First-principles data

Compound, Symmetry, System, Theory, Result, experiment
Rh2Sr2Zn15, "R-3m, no. 166", -, r2SCAN, real part of the dielectric constant at a wavelength of 633 nm -12; imaginary part of the dielectric function at 633 nm 20, -
Mo2Si6W, "C222, no. 21", -, r2SCAN, bulk modulus B 228 GPa, -
SrCdBiH, P4/nmm, -, r2SCAN, nearest-neighbour Sr–H distance 2.57 Å; nearest-neighbour Cd–Bi distance 3.00 Å, -
NiZrWN4, Imma, -, r2SCAN, maximum local moment m_max 1.46 Bohr magnetons; saturation magnetization 0.00 T; E(lowest non-FM order) − E(FM) -33 meV per magnetic atom, -
AsO5P, "P212121, no. 19", -, HSE06, calculated minimum direct band gap 4.50 eV; calculated SOC-corrected band gap 4.50 eV; crystallographic density Dx 3.91 g cm⁻³; energy relative to the most stable decomposition products -64 meV per atom, -
beta-GaN, -, under uniaxial strain of -0.8% in the [110] direction, mTASK, electron effective mass 0.17 m0, "unstrained GaN (zincblende, F-43m): electron mass = 0.15 m_e"
CeHf3O8, P-1, -, r2SCAN, nearest-neighbour Hf–O distance 2.01 Å; nearest-neighbour Ce–O distance 2.14 Å, -
Cs3MoBr7, Cm, -, r2SCAN+U+rVV10 shifted to the HSE06 gap, static index of refraction (electronic only) 1.98; ε∞ 3.93; n at 589 nm 1.74; Δn (long-wavelength limit) 0.175; birefringence Δn at 589 nm 0.106; optical absorption edge at 1 μm⁻¹ (direct transitions only) 1.39 eV, -
CaF6Ru, "C2/m, no. 12", -, r2SCAN+rVV10, [101] hole mass 6.5 m0, -
BiPt2Te3, "P-3m1, no. 164", -, r2SCAN+rVV10, calculated bandgap 0.0 eV, -
BCo2GeY(100) slab, "I4mm, no. 107", 5.6 Å slab, HSE06, density of states N(E) averaged over approximately EF ± 0.2 eV 0.450 states/eV per atom, -
FeO15Sr5Ti4, "C2/m, no. 12", -, r2SCAN+U, hole effective mass at 20 degrees from the direction perpendicular to the ab plane 1.7 m0; effective hole mass parallel to b 1.8 m0; hole eff. mass (20° from a) 18 m0, -